When GaSb2Sm (C2221) is measured, the density is 7.467 g/cm³ (orthorhombic, single crystal, calculated from lattice parameters, X-ray). When orthorhombic GaSb₂Sm (#20) is calculated with r2SCAN+rVV10 (remark: 4f levels left out), the E above hull is 55 meV/atom, the density of states at the Fermi energy is 0.20 per eV per atom, the γ_bare is 1.92 mJ/(mol K²), the ρ is 7.46 g/cm3 and the energy of formation including the spin-orbit interaction is -0.768 eV per atom.
When CaMgAg5 (I-4m2) is calculated with DFT (r2SCAN), the E above hull is 2 meV/atom, the cohesive energy Ec is 2.79 eV per atom, the density of states at the Fermi energy is 0.31 per eV per atom, the γ_bare is 5.04 mJ/(mol K²) and the ρ is 7.24 g/cm3.
We ran DFT (r2SCAN) on Ba2Pt4Zn3Ga (P-4m2) and found that its E above hull is 45 meV/atom, its cohesive energy Ec is 4.14 eV per atom, its density of states at the Fermi energy is 0.42 per eV per atom, its γ_bare is 9.9 mJ/(mol K²), its ρ is 10.6 g/cm3 and its energy of formation including the spin-orbit interaction is -0.708 eV per atom.
We ran DFT (r2SCAN) on La3Zn8Al3 (Immm) and found that its E above hull is 60 meV/atom, its cohesive energy Ec is 2.84 eV per atom, its density of states at the Fermi energy is 0.54 per eV per atom, its γ_bare is 17.8 mJ/(mol K²) and its ρ is 6.13 g/cm3.
We ran DFT (r2SCAN) on orthorhombic GaRh₅V₂ (#55) and found that its E above hull is 17 meV/atom, its cohesive energy Ec is 5.43 eV per atom, its density of states at the Fermi energy is 0.80 per eV per atom, its γ_bare is 15.12 mJ/(mol K²) and its ρ is 10.51 g/cm3.
We ran DFT (r2SCAN) on tetragonal As₂CuDy (#129) and found that its E above hull is 0.0 meV/atom, its density of states at the Fermi energy is 0.21 per eV per atom, its γ_bare is 1.92 mJ/(mol K²) and its ρ is 8.41 g/cm3.
When monoclinic AuF₄Pd (#15) is calculated with DFT (r2SCAN), the E above hull is 95 meV/atom, the cohesive energy Ec is 2.99 eV per atom, the density of states at the Fermi energy is 0.31 per eV per atom, the γ_bare is 4.38 mJ/(mol K²), the ρ is 6.55 g/cm3 and the energy of formation including the spin-orbit interaction is -1.155 eV per atom.
We ran r2SCAN+rVV10 on cubic Bi₂Rb (#227) and found that its E above hull is 0.0 meV/atom, its cohesive energy Ec is 2.35 eV per atom, its density of states at the Fermi energy is 0.40 per eV per atom, its γ_bare is 2.79 mJ/(mol K²) and its ρ is 7.67 g/cm3.